In2Pd3 (I4/mmm), in the unit cell of Pd3Al2 by LAK => density of states within about 0.2 eV of the Fermi energy 0.291 states/eV per atom
PtRhFeMo (I-4m2) by DFT-r2SCAN => saturation magnetic polarisation Js 0.51 T, spin polarization at the Fermi level -29 %
TlAtCl4 (Fddd) by r2SCAN+rVV10 => E above hull 0.0 meV per atom, calculated density 4.73 g/cm³, formation energy per atom including spin-orbit coupling -0.775 eV/atom
Y6Cu5Ga (Cmmm) by DFT-r2SCAN => absorption cross section per unit volume of a small sphere in water from 400 to 700 nm 23 μm²/μm³, absorption cross section per unit volume of a small sphere in water from 700 to 1350 nm 8.3 μm²/μm³
GaZn2AgSe4 (I-42m), P_Se defect, 1/16 substitution by DFT-PBEsol => substitutional energy 1.45 eV
NiAg2Ba2O2Se2 (I4/mmm), (103) surface plane, NiO termination above BaAg and, on the other side, BaAg termination above OSe2 by DFT-r2SCAN => averaged surface energy E_surf 0.62 J m⁻², ESS − EV (filled surface states) 0.28 eV, mean direction-averaged surface stress (tensile positive) 0.4 N/m
1T-PdS2 (P-3m1) by TPSS => density of states within about 0.2 eV of the Fermi energy 0.303 states/eV per atom, mean carrier speed at the Fermi energy 3.876 10⁵ m/s
Yb3Ge5 on Ge(001) by r2SCAN with HSE06 band edges => p-type barrier height 0.40 eV
Mn3Al (P63/mmc) by DFT-r2SCAN => maximum local magnetic moment 3.71 μ_B, saturation magnetic polarisation Js 0.77 T, Fermi-level spin polarization magnitude 17 %, magnetic energy difference ΔE = E_other − EFM (lowest-energy other order) -65 meV per magnetic atom
NiMgLi2F6 (R3) by r2SCAN+U => effective density of states in the valence band at 300 K 1.9e+21 cm^-3, separation of the two highest valence bands in the VBM spin channel 0.00 eV, absolute VBM↑–VBM↓ separation 0.24 eV
Ga2GeS (I-42d) by PET-MAD-S 1.6 (machine-learned potential) => lowest zone-center optical phonon frequency (negative if imaginary) 68.18 cm-1, average κL at 300 K 7.136 W m⁻¹ K⁻¹, κ_lat ⊥ c at 300 K 7.212 W m⁻¹ K⁻¹, lattice contribution to the c-axis thermal conductivity at 300 K 6.985 W m⁻¹ K⁻¹, orientation-averaged phonon thermal conductivity at 300 K for isotopically pure material 7.240 W m⁻¹ K⁻¹
AlGaIrCa (C2/m) by DFT-r2SCAN => rigidity modulus 38.6 GPa, elastic modulus 96.2 GPa, Poisson's ratio ν 0.25, calculated density 6.94 g/cm³, bulk modulus −V(∂P/∂V) 60.1 GPa, universal anisotropy index A^U 0.84
Fe5SnP6O24 (R3) by r2SCAN+U => P–O nearest-neighbor distance 1.51 Å, Fe–O nearest-neighbor distance 1.91 Å, Sn–O nearest-neighbor distance 1.98 Å
InCd2AgSe4 (I-42m) by r2SCAN+rVV10 => Ag 4d orbital occupancy per atom 9.9, normalized first moment of the occupied Ag 4d projected density of states about the VBM -2.96 eV, Cd 4d orbital occupancy per atom 10, normalized first moment of the occupied Cd 4d projected density of states about the VBM -8.19 eV, In 5s orbital occupancy per atom 1.0, normalized first moment of the occupied In 5s projected density of states about the VBM -6.40 eV
FePO4 (C2221) by DFT-HSE06 => theoretical band-gap energy 4.29 eV
V5Se4S4 (C2/m) by r2SCAN+SOC => magnetic anisotropy energy density 0.082 MJ/m³, magnetization due to electron spin 0.43 T
SrCaZnSbAs (Cmc21), (010) surface, ending in Sr over As by r2SCAN+rVV10 => lowest empty surface level below the bottom of the conduction band 0.20 eV, tensile surface stress τ averaged over in-plane directions -0.1 N/m
B6As (Cmcm) by the RPA on formation and cohesion (on r2SCAN's orbitals) => RPA atomization energy per atom 5.40 eV/atom, formation energy E_f at the RPA level -0.20 eV/atom
BaPd2Pt (R-3m) by DFT-r2SCAN (remark: metallic, and in good metals electrons carry most of the heat) => Pugh ratio (K/G) 3.76, longitudinal elastic wave velocity (vl) 3.54 km/s, transverse speed of sound 1.57 km/s, mean sound velocity vm 1.77 km/s, ΘD 193 K, κ_min 0.50 W m⁻¹ K⁻¹
indium vanadate (Cmcm) by DFT-r2SCAN => percentage lattice strain Δa/a at 1% volume dilatation 0.06, axial strain εb (%) at a volume strain of 1% 0.59, percentage change in lattice constant c for a volume change of 1% 0.35
C16H18Br2N2NiO2S4 (P-1) by r2SCAN+rVV10 => electric field gradient (EFG) Vzz at bromine nuclei 77.0 ×10²¹ V/m², quadrupole asymmetry parameter for bromine 0.08, abs(CQ) for Br 575 MHz, maximum bromine nuclear quadrupole resonance (NQR) frequency 288 MHz
InPd2Zr (Fm-3m) by DFT (LDA) => density of states within about 0.2 eV of the Fermi energy 0.648 states/eV per atom, mean carrier speed at the Fermi energy 4.156 10⁵ m/s
CuPdZrMg (F-43m) by DFT-r2SCAN (remark: metallic, and in good metals electrons carry most of the heat) => κe (Wiedemann–Franz, 300 K) 22 W m⁻¹ K⁻¹, Pugh ratio (K/G) 3.11, longitudinal elastic wave velocity (vl) 4.93 km/s, transverse speed of sound 2.34 km/s, mean sound velocity vm 2.63 km/s, ΘD 306 K, κ_min 0.82 W m⁻¹ K⁻¹
ZnCo4Cr3 (R-3m) by rev-vdW-DF2 => density of states within about 0.2 eV of the Fermi energy 0.955 states/eV per atom, degree of spin polarisation around EF 91.36 %, largest local spin magnetic moment μ_spin 1.429 μ_B
AlSrSi5O2N7 (P1) by DFT-r2SCAN (remark: signs depend on the cell's orientation) => second-order nonlinear coefficient d22 -1.32 pm/V, second-order nonlinear coefficient d23 1.19 pm/V, second-order nonlinear coefficient d16 1.00 pm/V, second-order nonlinear coefficient d31 -0.91 pm/V, second-order nonlinear coefficient d12 -0.80 pm/V, second-order nonlinear coefficient d32 -0.77 pm/V
GaVF6 (R-3), at 600 K by r2SCAN+U => median free path of the heat carriers 8.7 nm, median phonon group velocity (heat-carrying modes) 3.4 km/s, median τ of heat-carrying phonons 2.6 ps
Ti4Si2CN (P-3m1) by DFT-r2SCAN => cell volume per atom 12.6 Å³/atom
R-3m RbHoO2(10-14) on I-42d SiO2(110) by r2SCAN+rVV10 => shortest film–substrate distance 1.60 Å
In2Pt9Pd (P4/mmm) by DFT-r2SCAN => imaginary part of the interband dielectric function at 0.5 eV 136, imaginary part of the interband dielectric function at 0.75 eV 75, imaginary part of the interband dielectric function at 1 eV 50, imaginary part of the interband dielectric function at 1.25 eV 42, imaginary part of the interband dielectric function at 1.5 eV 32, imaginary part of the interband dielectric function at 2 eV 24
RuCrV2 (P4/mmm), 99Ru Mössbauer spectrum by DFT-r2SCAN => δ(Ru) relative to metallic Ru 0.13 mm/s, electric quadrupole interaction parameter eQV_zz for ruthenium -0.11 mm/s, electric field gradient (EFG) Vzz at ruthenium nuclei -1.38 ×10²¹ V/m², quadrupole asymmetry parameter for ruthenium 0.00
PbK2P2O7 (P-1) by r2SCAN shifted to the HSE06 gap+SOC => direct absorption onset at α = 1 μm⁻¹ 5.28 eV, theoretical blueshift of the absorption onset from the bandgap 0.00 eV, direct absorption onset at α = 10 μm⁻¹ 5.39 eV, α_dir(589 nm) 0.00 per μm, photovoltaic efficiency limit of a 0.5 μm film from direct optical transitions 0.0 %
zinc-blende BeSe (F-43m), electrons by HSE06+SOC => thermopower S with 1e+18 carriers/cm³ at 600 K -555 μV K⁻¹, thermopower S with 1e+19 carriers/cm³ at 600 K -358 μV K⁻¹, thermopower S with 1e+20 carriers/cm³ at 600 K -173 μV K⁻¹, thermopower S with 1e+21 carriers/cm³ at 600 K -51 μV K⁻¹